DFT results

r2SCAN meta-GGA predicts that thallium tetracyanoborate [I4₁/a] has a cell volume V (Z = 4) of 710.8 Å³ and a volume per atom of 17.77 Å³.
HSE06 hybrid DFT gives Cr1 Cs2 I6 In1 [Fm-3m] (remark: not the ground state) a cell volume V (Z = 4) of 1767 Å³ and a volume per atom of 44.17 Å³.
HISS gives Hf2 In1 W1 [P4/mmm] a cell volume V of 79.76 Å³, a number of formula units Z of 1 and a volume per atom of 19.94 Å³.
r2SCAN meta-GGA gives MgZrO3 [R-3c] a cell volume V (hexagonal axes, 30 atoms) of 361.5 Å³ and a volume per atom of 12.05 Å³.
r2SCAN meta-GGA gives Cd1 N2 Ti3 [P6₃/mmc] a cell volume V of 152.3 Å³, a number of formula units Z of 2 and a volume per atom of 12.69 Å³.
r²SCAN+rVV10 predicts that BaGeSe3 [Cmc21] has a cell volume V of 576.4 Å³, a number of atoms in the cell of 20 and a volume per atom of 28.82 Å³.
DFT (PBEsol) predicts that C1 N2 Nb1 Zr2 [I4/mmm] has a cell volume V (Z = 2) of 138.9 Å³.
DFT (PBEsol) predicts that β-niobium subcarbide has a cell volume V of 123.7 Å³ and a number of formula units Z of 3.
r2SCAN meta-GGA gives B1 potassium bromide a cell volume V (Z = 4) of 288.7 Å³.
MACE-MPA-0+D3(BJ) (machine-learned potential) predicts that C5 Si4 Ti1 [Cm] has a cell volume V of 216.7 Å³ and a number of formula units Z of 2.
HSE03+SOC predicts that B1 Cu1 S1 Te1 [I2₁2₁2₁] has a cell volume V (Z = 4) of 284.0 Å³.
PET-OMat-S (machine-learned potential) predicts that Hg1 Mg3 S4 [Cmmm] has a cell volume V of 303.9 Å³, a number of formula units Z of 2 and a volume per atom of 18.99 Å³.
SevenNet-l3i5 (machine-learned potential) gives Ag8SnGe3 [P1] a cell volume V of 227.1 Å³, a number of formula units Z of 1 and a volume per atom of 18.92 Å³.
HSE06 hybrid DFT predicts that Ni3 Sb2 [Ibam] has a cell volume V (Z = 4) of 309.8 Å³.
PET-MAD-S 1.6 (machine-learned potential) predicts that Pd3 Pt1 [I4/mmm] has a cell volume V of 119.9 Å³, a number of atoms in the cell of 8 and a volume per atom of 14.99 Å³.
rigid-ion Morse (force field) predicts that O8 Si1 Sn2 Ti1 [P3m1] has a cell volume V (12 atoms) of 290.7 Å³.